DFT results

According to r2SCAN, Al₂Y₆Sb in Immm has an Y 4d electron count per atom (filled states) of 2.0, an Y 4d-band center vs. EF (occupied states) of -1.33 eV, an Al 3p electron count per atom (filled states) of 2.5, an Al 3p-band center vs. EF (occupied states) of -1.68 eV, a Sb 5s electron count per atom (filled states) of 1.5 and a Sb 5s-band center vs. EF (occupied states) of -9.84 eV.

At the HSE06 with spin–orbit coupling level, In0.0625Al0.9375N/Al0.4375Ga0.5625N on GaN(0001) shows a conduction band offset Ec(second layer) − Ec(first layer) of -0.448 eV, a calculated band gap Eg of the first layer of 4.718 eV and a calculated band gap Eg of the second layer of 4.003 eV.

At the r2SCAN with HSE06 band edges level, the Ge self-interstitial (Geᵢ) in Sr₃GeO₅ in P4/ncc (remark: further charges may be stable) shows a (2-/1-) level relative to the valence band maximum of 3.94 eV.

According to r2SCAN, a neutral Ag-on-Ca antisite (Ag_Ca) in AgCaF₃ in R3c (30-atom cell, from the pure elements) has an E_f of 8.7 eV.

At the r2SCAN level, Zn₉CuPd₂ in P1̄ shows a second-order elastic constant C44 of 64.0 GPa, a second-order elastic constant C55 of 38.5 GPa, a second-order elastic constant C66 of 39.2 GPa, a second-order elastic constant C14 of -3.1 GPa, a second-order elastic constant C15 of 14.2 GPa and a second-order elastic constant C16 of 4.2 GPa.

According to r2SCAN, L1₁-ordered CuPt has a modulus of rigidity of 81.6 GPa, a modulus of elasticity in tension of 218 GPa, a lateral contraction ratio ν of 0.33, a D_calc of 15.8 g/cm³, a bulk modulus under hydrostatic loading of 219 GPa and an AU of 0.87. As measured, CuPt (hongshiite, R-3m) has a density of 15.63 g/cm³.

At the r2SCAN+U level, Na4CaFe4(PO4)6 in C2 shows a magnetization M of 0.0 μB per atom.

According to r2SCAN+D3(BJ)-ATM, a neutral Cl-site vacancy (V_Cl) in InSbCl₆ in P312 (24-atom cell) has a calculated energy gap between occupied and unoccupied states of 0.882 eV.